DFT results

GaCoGe (space group F$\bar{4}$3m, #216); PBEsol+DMFT; γ 5.538 mJ/(mol K²)
CoIrV$_6$ (space group I4/mmm, #139); PBEsol+DMFT; γ 31.344 mJ/(mol K²)
Ti5Te (space group Cmmm), at 8 GPa; PBEsol+DMFT; γ 25.038 mJ/(mol K²)
AgTi (space group Pmma, #51), +1.2% (010) biaxial strain; PBEsol+DMFT; γ 12.308 mJ/(mol K²)
Ga$_2$NiRu$_3$ (space group P$\bar{3}$m1, #164); PBEsol+DMFT; γ 19.164 mJ/(mol K²)
Cu$_3$Ni$_5$ (space group Cmmm, #65); PBEsol+DMFT; γ 72.944 mJ/(mol K²)
AlW$_5$Ti$_6$ (space group Immm, #71); PBEsol+DMFT; γ 31.18 mJ/(mol K²)
Al$_3$Fe$_2$ (space group P$\bar{3}$m1, #164), with the lattice vectors of Fe$_2$Ga$_3$; PBEsol+DMFT; γ 48.965 mJ/(mol K²)
B2 CoTi (space group Pm$\bar{3}$m, #221); PBEsol+DMFT; γ 10.742 mJ/(mol K²)
Pt2NiPdSi2 (space group P-4m2); PBEsol+DMFT; γ 1.500 mJ/(mol K²)
Mg$_2$Ti$_3$ (space group R$\bar{3}$m, #166), -2.4% equibiaxial strain in (0001), other strain components zero; PBEsol+DMFT; γ 34.410 mJ/(mol K²)
InNiRuSc (space group F$\bar{4}$3m, #216); PBEsol+DMFT; γ 3.972 mJ/(mol K²)
CoFeTaTi (space group F$\bar{4}$3m, #216); PBEsol+DMFT; γ 25.408 mJ/(mol K²)
AuV$_2$S$_4$ (space group Imm2, #44); PBEsol+DMFT; γ 18.410 mJ/(mol K²)
iron digermanide (FeGe2) (space group I4/mcm, #140), +0.8% (110) biaxial strain; PBEsol+DMFT; γ 33.63 mJ/(mol K²)
Ni$_2$BaP$_2$ (space group I4/mmm, #139), P = 1.5 GPa; PBEsol+DMFT; γ 8.840 mJ/(mol K²)
MoW$_2$C$_3$ (space group Cm, #8); PBEsol+DMFT; γ 2.520 mJ/(mol K²)
Rh2Pd3 (space group R-3m), (0001) surface, 11.1 Å film; PBEsol+DMFT; γ 37.885 mJ/(mol K²)
V$_4$MoSc (space group F$\bar{4}$3m, #216); PBEsol+DMFT; γ 47.352 mJ/(mol K²)
NiCoRh$_8$ (space group P2/m, #10); PBEsol+DMFT; γ 70.70 mJ/(mol K²)
Al$_4$PtCo$_3$ (space group Pmmm, #47); PBEsol+DMFT; γ 11.632 mJ/(mol K²)
Ni$_3$MnTeSe$_3$ (space group R3m, #160); PBEsol+DMFT; γ 11.488 mJ/(mol K²)
Zr$_2$Ti$_2$O (space group P4/mmm, #123), -1.6% (110) biaxial strain; PBEsol+DMFT; γ 17.280 mJ/(mol K²)
titanium trialuminide (TiAl3) (space group Pmmm, #47); PBEsol+DMFT; γ 5.372 mJ/(mol K²)
ZnNiBaAs$_2$ (space group I$\bar{4}$m2, #119), (100)-oriented surface, 6.1 Å thin film; PBEsol+DMFT; γ 13.155 mJ/(mol K²)
VTaN$_2$ (space group Cmc2$_1$, #36); PBEsol+DMFT; γ 0.604 mJ/(mol K²)
Ir3Co4 (space group I4/mmm); PBEsol+DMFT; γ 97.37 mJ/(mol K²)
La2PdSn (space group P4/mmm); PBEsol+DMFT; γ 6.140 mJ/(mol K²)
MoTiWS$_6$ (space group P3m1, #156); PBEsol+DMFT; γ 3.555 mJ/(mol K²)
Zn$_2$Rh$_4$HfSi (space group P4/mmm, #123); PBEsol+DMFT; γ 3.912 mJ/(mol K²)
Cu$_2$Co$_8$WTa (space group P$\bar{4}$m2, #115), (2,2) superlattice; PBEsol+DMFT; γ 52.25 mJ/(mol K²)
CrTa (space group Pm$\bar{3}$m, #221); PBEsol+DMFT; γ 6.396 mJ/(mol K²)